Simulation summary

orthorhombic As2Si2Zr5 (Cmce)
functional: DFT (r2SCAN)
absorption cross section per unit volume of a small sphere in water from 400 to 700 nm: 15 μm²/μm³
absorption cross section per unit volume of a small sphere in water from 700 to 1350 nm: 5.8 μm²/μm³

orthorhombic HfSc2Zr (Pmm2)
functional: DFT (r2SCAN)
absorption cross section per unit volume of a small sphere in water from 400 to 700 nm: 20 μm²/μm³
absorption cross section per unit volume of a small sphere in water from 700 to 1350 nm: 5.1 μm²/μm³

SrPd9Ge3 (C2/m)
functional: DFT (r2SCAN)
absorption cross section per unit volume of a small sphere in water from 400 to 700 nm: 20 μm²/μm³
absorption cross section per unit volume of a small sphere in water from 700 to 1350 nm: 4.9 μm²/μm³

La6SeBr8 (R-3)
functional: r2SCAN+rVV10
absorption cross section per unit volume of a small sphere in water from 400 to 700 nm: 39 μm²/μm³
absorption cross section per unit volume of a small sphere in water from 700 to 1350 nm: 16 μm²/μm³

monoclinic AsPd2Sr2 (C2/m)
functional: r2SCAN+rVV10
absorption cross section per unit volume of a small sphere in water from 400 to 700 nm: 24 μm²/μm³
absorption cross section per unit volume of a small sphere in water from 700 to 1350 nm: 7.8 μm²/μm³

Sc6PdAu5 (Cmmm)
functional: DFT (r2SCAN)
absorption cross section per unit volume of a small sphere in water from 400 to 700 nm: 28 μm²/μm³
absorption cross section per unit volume of a small sphere in water from 700 to 1350 nm: 8.4 μm²/μm³

HfZrSbAs (P-3m1)
functional: DFT (r2SCAN)
absorption cross section per unit volume of a small sphere in water from 400 to 700 nm: 13 μm²/μm³
absorption cross section per unit volume of a small sphere in water from 700 to 1350 nm: 5.9 μm²/μm³

orthorhombic Ru6Ta5Zn (Cmmm)
functional: DFT (r2SCAN)
absorption cross section per unit volume of a small sphere in water from 400 to 700 nm: 7.3 μm²/μm³
absorption cross section per unit volume of a small sphere in water from 700 to 1350 nm: 4.5 μm²/μm³

hexagonal Bi5HfY3 (P6_3/mcm)
functional: r2SCAN+rVV10
absorption cross section per unit volume of a small sphere in water from 400 to 700 nm: 12 μm²/μm³
absorption cross section per unit volume of a small sphere in water from 700 to 1350 nm: 4.0 μm²/μm³

La3Ag3Ga8 (Immm)
functional: DFT (r2SCAN)
absorption cross section per unit volume of a small sphere in water from 400 to 700 nm: 11 μm²/μm³
absorption cross section per unit volume of a small sphere in water from 700 to 1350 nm: 3.6 μm²/μm³

FePd5Zn4 (P4/mmm)
functional: DFT (r2SCAN)
absorption cross section per unit volume of a small sphere in water from 400 to 700 nm: 21 μm²/μm³
absorption cross section per unit volume of a small sphere in water from 700 to 1350 nm: 4.6 μm²/μm³

Nb2Pt9Ag (P4/mmm)
functional: DFT (r2SCAN)
absorption cross section per unit volume of a small sphere in water from 400 to 700 nm: 7.7 μm²/μm³
absorption cross section per unit volume of a small sphere in water from 700 to 1350 nm: 2.5 μm²/μm³

cubic Cr4ScW (F-43m)
functional: DFT (r2SCAN)
absorption cross section per unit volume of a small sphere in water from 400 to 700 nm: 8.1 μm²/μm³
absorption cross section per unit volume of a small sphere in water from 700 to 1350 nm: 2.1 μm²/μm³

Pr4Pd10In21 (C2/m)
functional: DFT (r2SCAN)
absorption cross section per unit volume of a small sphere in water from 400 to 700 nm: 15 μm²/μm³
absorption cross section per unit volume of a small sphere in water from 700 to 1350 nm: 4.6 μm²/μm³

NiSeS (P3m1)
functional: r2SCAN+rVV10
absorption cross section per unit volume of a small sphere in water from 400 to 700 nm: 18 μm²/μm³
absorption cross section per unit volume of a small sphere in water from 700 to 1350 nm: 4.7 μm²/μm³

rhombohedral CuF6Sr (R-3m)
functional: DFT (r2SCAN)
absorption cross section per unit volume of a small sphere in water from 400 to 700 nm: 16 μm²/μm³
absorption cross section per unit volume of a small sphere in water from 700 to 1350 nm: 5.1 μm²/μm³

Zr2Ni4ZnAl (P-3m1)
functional: DFT (r2SCAN)
absorption cross section per unit volume of a small sphere in water from 400 to 700 nm: 15 μm²/μm³
absorption cross section per unit volume of a small sphere in water from 700 to 1350 nm: 6.7 μm²/μm³

orthorhombic NiP2Sr (Cmcm)
functional: DFT (r2SCAN)
absorption cross section per unit volume of a small sphere in water from 400 to 700 nm: 22 μm²/μm³
absorption cross section per unit volume of a small sphere in water from 700 to 1350 nm: 7.2 μm²/μm³

La2AgAl4Si3 (P-4m2)
functional: DFT (r2SCAN)
absorption cross section per unit volume of a small sphere in water from 400 to 700 nm: 14 μm²/μm³
absorption cross section per unit volume of a small sphere in water from 700 to 1350 nm: 4.2 μm²/μm³

tetragonal Cu2NbSn4Ti (P4mm)
functional: DFT (r2SCAN)
absorption cross section per unit volume of a small sphere in water from 400 to 700 nm: 10 μm²/μm³
absorption cross section per unit volume of a small sphere in water from 700 to 1350 nm: 3.1 μm²/μm³

monoclinic Al2La3Mg4 (C2/m)
functional: DFT (r2SCAN)
absorption cross section per unit volume of a small sphere in water from 400 to 700 nm: 20 μm²/μm³
absorption cross section per unit volume of a small sphere in water from 700 to 1350 nm: 5.4 μm²/μm³

Ba4Zn3 (I4/mmm)
functional: r2SCAN+rVV10
absorption cross section per unit volume of a small sphere in water from 400 to 700 nm: 31 μm²/μm³
absorption cross section per unit volume of a small sphere in water from 700 to 1350 nm: 7.2 μm²/μm³

tetragonal PtRu2Ti3 (P4/mmm)
functional: DFT (r2SCAN)
absorption cross section per unit volume of a small sphere in water from 400 to 700 nm: 8.3 μm²/μm³
absorption cross section per unit volume of a small sphere in water from 700 to 1350 nm: 4.7 μm²/μm³

LaInAl3 (Imma)
functional: DFT (r2SCAN)
absorption cross section per unit volume of a small sphere in water from 400 to 700 nm: 11 μm²/μm³
absorption cross section per unit volume of a small sphere in water from 700 to 1350 nm: 2.9 μm²/μm³

rhombohedral AlAu2Y (R-3m)
functional: DFT (r2SCAN)
absorption cross section per unit volume of a small sphere in water from 400 to 700 nm: 28 μm²/μm³
absorption cross section per unit volume of a small sphere in water from 700 to 1350 nm: 4.2 μm²/μm³

Mg2ZnGa8 (P4/mmm)
functional: DFT (r2SCAN)
absorption cross section per unit volume of a small sphere in water from 400 to 700 nm: 4.4 μm²/μm³
absorption cross section per unit volume of a small sphere in water from 700 to 1350 nm: 1.3 μm²/μm³

orthorhombic CaCuSn4 (Cmcm)
functional: DFT (r2SCAN)
absorption cross section per unit volume of a small sphere in water from 400 to 700 nm: 12 μm²/μm³
absorption cross section per unit volume of a small sphere in water from 700 to 1350 nm: 3.0 μm²/μm³

beta-GeN2Sr2
functional: DFT (r2SCAN)
absorption cross section per unit volume of a small sphere in water from 400 to 700 nm: 4.8 μm²/μm³
absorption cross section per unit volume of a small sphere in water from 700 to 1350 nm: 8.3 μm²/μm³

tetragonal GaHfRu2 (P4/mmm)
functional: DFT (r2SCAN)
absorption cross section per unit volume of a small sphere in water from 400 to 700 nm: 8.2 μm²/μm³
absorption cross section per unit volume of a small sphere in water from 700 to 1350 nm: 7.7 μm²/μm³

Sc5O5N (C2/m)
functional: DFT (r2SCAN)
absorption cross section per unit volume of a small sphere in water from 400 to 700 nm: 32 μm²/μm³
absorption cross section per unit volume of a small sphere in water from 700 to 1350 nm: 22 μm²/μm³

ZrTi2Ta (P4/mmm)
functional: DFT (r2SCAN)
absorption cross section per unit volume of a small sphere in water from 400 to 700 nm: 16 μm²/μm³
absorption cross section per unit volume of a small sphere in water from 700 to 1350 nm: 4.7 μm²/μm³

orthorhombic B4HfNi2 (Immm)
functional: DFT (r2SCAN)
absorption cross section per unit volume of a small sphere in water from 400 to 700 nm: 16 μm²/μm³
absorption cross section per unit volume of a small sphere in water from 700 to 1350 nm: 5.0 μm²/μm³